DFT results

With r2SCAN, we obtain for ordered GeSe0.8S0.2 (C2/m, no. 12) a K/μ of 1.27, a longitudinal elastic wave velocity (v_l) of 4.86 km s⁻¹, a shear wave velocity of 3.01 km s⁻¹, a mean sound velocity v_m of 3.32 km s⁻¹, a Debye temperature (Θ_D) of 354 K and a lower limit of lattice thermal conductivity of 0.78 W/mK.
Calculations on In2Sr3Si4 (C2/m, no. 12) with r2SCAN yield an optical absorption per unit volume of a small spherical particle in water between 400 and 700 nm of 9.7 μm²/μm³ and an optical absorption per unit volume of a small spherical particle in water between 700 and 1350 nm of 3.0 μm²/μm³.